- C5H3Br2N (space group Pnma): r2SCAN+rVV10 Bader partial charge averaged over C sites 0.22 e, Bader partial charge averaged over H sites 0.12 e, Bader partial charge averaged over N sites -1.30 e, Bader partial charge averaged over Br sites -0.08 e
- Pb2La2ZnW2O12 (space group R-3): HSE06 volumetric mass density 8.751 g cm⁻³, mean distance to the closest neighbouring atom 2.048 Å, a 5.664 Å, c lattice constant 26.99 Å, avg. NN distance at the Pb site (6 neighbors) 2.567 Å
- Ca2Ni4As3P (space group P-4m2): r2SCAN unscreened Drude ħω_p 3.89 eV, lowest of the three principal unscreened plasma energies 3.11 eV, lowest plasmon frequency 17.56 eV, plasmonic quality factor −ε1/ε2 at 633 nm 0.54, fraction of incident sunlight absorbed by an opaque specimen 42 %, luminous transmittance of a 10 nm thick film 45 %
- AgCu2F6 (space group P21/c): r2SCAN shifted to the HSE06 gap static refractive index n(0) 1.85, electronic part of the relative permittivity (εel) 3.41, n(589 nm) 1.99, optical anisotropy Δn in the long-wavelength limit 0.227, Δn(589 nm) 0.265, Abbe number 4.8
- Ni2Ag2In5Bi (space group P3m1), at 0.5 GPa: PBEsol cell volume per atom 20.5 Å³ per atom
- V2Mo2Al3 (space group R-3m): r2SCAN (remark: metallic, and in good metals electrons carry most of the heat) ratio of bulk to shear moduli (K/G) 2.91, longitudinal sound velocity 6.56 km/s, transverse sound velocity 3.18 km/s, Debye-averaged speed of sound 3.58 km/s, Debye temperature 437 K, κph,min 1.2 W/m·K
- amorphous Sn-Hf-O (cation ratio Sn:Hf = 71:29): r2SCAN+rVV10 (remark: a learned potential made the glass) specific mass 7.34 g cm⁻³
- Ag2Bi2O3 (space group P21/c): r2SCAN+rVV10 volumetric mass density 9.23 g cm⁻³, energy relative to competing phases 81 meV per atom, cohesion energy 3.73 eV atom⁻¹, DOS at the Fermi level 0.10 per eV per atom
- InSn (space group P-6m2), 1 + 1 superlattice: HSE06 calculated bandgap energy 0.00 eV; vs lab value: InSn (phase not stated): band gap = 0 eV (a metal, no gap)
- LaZn2InAl (space group I-4m2): r2SCAN zz component of the La electric-field-gradient tensor in its principal axis system 6.13 ×10²¹ V/m², lanthanum electric field gradient (EFG) asymmetry parameter 0.00, magnitude of the La quadrupole coupling constant 30.5 MHz, highest pure quadrupole resonance frequency of lanthanum 6.54 MHz, zz component of the Zn electric-field-gradient tensor in its principal axis system -1.07 ×10²¹ V/m², zinc electric field gradient (EFG) asymmetry parameter 0.50
- ScNi3B2 (space group Imma): r2SCAN formation energy per atom -0.56 eV atom⁻¹
- Cs4Rb2ZnFeO5 (space group Cm): HSE06 calculated minimum vertical gap between the valence and conduction bands 2.50 eV
- Au3NbSe4 (space group P-43m): HSE06 calculated bandgap energy 1.21 eV
- fcc Cu(100) with an orthorhombic NiSi(011) overlayer, coincidence cell 4: r2SCAN+rVV10 work of separation W_sep 3.11 J m-2, minimum distance across the interface d_min 2.21 Å, contact potential difference Φ(NiSi) − Φ(Cu) 0.218 eV
- Sr5Cu (space group Cm): r2SCAN μ_0M_s 0.026 T, spin polarization at the Fermi level -6 %
- Ag3RhF6 (space group Fmmm): r2SCAN shifted to the HSE06 gap refractive index along the a axis at 589 nm 1.81, RI at 589 nm (along b) 1.97, nc(589 nm) 1.80